## a-S62Ga20Ge18
r2SCAN+rVV10 results
remark: a learned potential made the glass
ε_∞: 5.24
ε(0): 9.47

## YAsO in Imm2, (100) surface, 3.9 Å film
r2SCAN results
theoretical bandgap: 0.62 eV

## SnRbIO6 in P6322, 300 K
r2SCAN results
cubic force at classical thermal amplitudes (% of harmonic): 13
four-phonon share of heat-carrying phonon scattering in per cent: 9
tunnelling contribution as a percentage of thermal conductivity: 3

## SbSe2 in R-3m
r2SCAN+rVV10 results
intensity reflection coefficient at 450 nm: 43 %
intensity reflection coefficient at 550 nm: 32 %
intensity reflection coefficient at 633 nm: 30 %
intensity reflection coefficient at 650 nm: 31 %

## Sr3Si2As4 in C2/c
r2SCAN+rVV10 results
effective electron mass in the b direction: 0.24 m_e
conduction-band effective mass at 7° from the a axis: 0.38 m_e
electron effective mass in a direction tilted 7 degrees from the perpendicular to the ab plane: 2.9 m_e

## Rh5Ti in Cmmm
optB88-vdW results
average DOS within approximately ±0.2 eV of the Fermi level: 1.124 states/eV per atom

## NiDy2As2 in P63/mmc, valence-band holes
HSE06 results
maximum S²σ/τ at 300 K: 0.0031 ×10¹⁰ W/(m K² s)
maximum S²σ/τ at 600 K: 0.022 ×10¹⁰ W/(m K² s)
maximum S²σ/τ at 900 K: 0.0037 ×10¹⁰ W/(m K² s)

## tetradymite (Bi2Te2S) in R-3m, electrons
r2SCAN with spin–orbit coupling results
remark: The undoped crystal's own electrons and holes change the coefficient by 10 μV/K or more up to 10¹⁸ per cm³ at 300 K, up to 10¹⁹ at 600 K and up to 10¹⁹ at 900 K, and the second set's often at heavier doping and lower temperature too. Those values hang on the gap, and on giving electrons and holes the same relaxation time. r2SCAN usually makes a gap too narrow. HSE06 gives these bands a gap of 0.18 eV
300 K Seebeck coefficient when doped to 1e+18 carriers per cubic centimeter: -270 uV/K
300 K Seebeck coefficient when doped to 1e+19 carriers per cubic centimeter: -120 uV/K
300 K Seebeck coefficient when doped to 1e+20 carriers per cubic centimeter: -44 uV/K